First-principles data

Formula, Space group, Case, Theory, Result
Cs3PbMn2Br9, P-3m1, -, r2SCAN+U+rVV10, largest spin moment within a sphere 4.52 μB
Pd3RhTe8, C2/m, -, r2SCAN+rVV10, absorption of a small sphere in water (400 to 700 nm) 15 μm²/μm³; absorption of a small sphere in water (700 to 1350 nm) 3.7 μm²/μm³
WPtAg, P4/nmm, +1.2% biaxial strain in the (001) plane, PET-OMat-S (machine-learned potential), volume 16.5 Å³ per atom
Sc12Hf11WN24, P-6m2, -, r²SCAN, shear modulus 187 GPa; Young's modulus 450 GPa